Calculated properties

| Compound | Space group | Theory | Remark | Heat of formation [eV/atom] | experimental value |
|---|---|---|---|---|---|
| MgHgSe2 | P21/m | MS2 | doubtful: it includes the strain energy of another functional's geometry | -0.73 | - |
| Cd2SiTe4 | I-42m | r²SCAN+rVV10 | - | -0.32 | - |
| BaHfBr6 | C2/m | r²SCAN+rVV10 | - | -1.89 | - |
| antifluorite Na2Se | Fm-3m | LDA | - | -1.08 | formation enthalpy -341.4 kJ/mol (298 K) |
| Ba2(O2)3 | C2/m | r2SCAN | - | -1.48 | - |
| Er2YbS4 | Pnma | r2SCAN | - | -2.43 | - |
| Ca3Ta3WN8 | R-3m | r2SCAN | - | -1.23 | - |
| 3R-CaSi2 | - | r2SCAN | - | -0.43 | CaSi2 (C12, R-3m): formation enthalpy -151 kJ/mol (298 K) |
| PdSe | P4_2/mbc | HSE06 | - | -0.50 | - |
| delafossite AgAlO2 | R-3m | r²SCAN+D4 | - | -2.27 | - |
| AgLiCdO2 | P3m1 | r2SCAN | - | -0.96 | - |
| YNbN2 | P6_3/mmc | r2SCAN | - | -1.65 | - |
| WPt3 | P6_3/mmc | WC | doubtful: it includes the strain energy of another functional's geometry | -0.24 | - |
| C3H8N4O2S | P21/c | r²SCAN+rVV10 | - | -0.44 | - |
| Zr2RuGe | P2_1/m | PBEsol | - | -0.66 | - |
| CsBeAs | P63/mmc | WC | - | -0.35 | - |
| In3Al3Sb2As4 | P3m1 | MS1 | - | -0.30 | - |
| Ti4W2C3S3 | C2/c | r2SCAN | - | -1.01 | - |
| InGaB2Sb4 | Amm2 | r2SCAN | - | 0.27 | - |
| Ag4AlGa3S8 | C2 | HSE06 | - | -0.69 | - |
| Mg2PdAg | P4/mmm | r2SCAN | - | -0.47 | - |
| CsCdCl2Br | P4/mmm | BLYP | - | -1.61 | - |
| NiPt2Cu | Pmmm | SevenNet-0 (machine-learned potential) | - | -0.11 | - |
| ordered Ca3Mo0.5W0.5O6 | R-3 | LDA | doubtful: it includes the strain energy of another functional's geometry | -3.24 | - |